DFT-r2SCAN gives amorphous Zr80N20 (remark: a learned potential made the glass; not converged) an absolute thermoelectric power at 300 K of 2.6 μV K⁻¹.